1. Bi2InTe4 [R-3m]: PBEsol with spin–orbit coupling energy below which phonons contribute half of the electrical resistivity at 77 K 8.2 meV
2. Ta4CoP [P4/mcc]: r2SCAN energy below which phonons contribute half of the electrical resistivity at 77 K 14 meV